DFT results

compound & space group & theory & remark & result \\
\hline
rubidium palladium antimonide RbPdSb & Cmcm & r2SCAN+rVV10 & - & unit cell volume 840.0 Å³; number of atoms in the cell 24 \\
Tl(H$_2$)(SH) & Pmc2$_1$ & r2SCAN+rVV10 & - & volume of the conventional unit cell 191.8 Å³; number of atoms in the cell 10; volume per atom 19.18 Å³ \\
chromium cobalt germanide Cr$_2$CoGe & P4/mmm & HSE03 & - & unit cell volume (4 atoms) 45.64 Å³ \\
cadmium telluride CdTe & P6$_4$22 & DFT (PBEsol) & doubtful & volume of the unit cell (6 atoms) 182.2 Å³ \\
Li2SOH2 & Pm & MACE-MPA-0 (machine-learned potential) & - & unit-cell volume 73.57 Å³; number of atoms in the cell 6; volume per atom 12.26 Å³ \\
K2SrC2O6 & R-3m & LDA+U & - & unit cell volume (hexagonal axes, Z = 3) 461.9 Å³ \\
Li$_3$AgH$_4$Se$_4$ & P2 & DFT (PBEsol) & - & cell volume 213.6 Å³; number of formula units Z 1; volume per atom 17.80 Å³ \\
FeIr$_3$ intermetallic & Pm$\bar{3}$m & PET-OMat-S (machine-learned potential) & not the ground state & cell volume 55.65 Å³; number of formula units Z 1 \\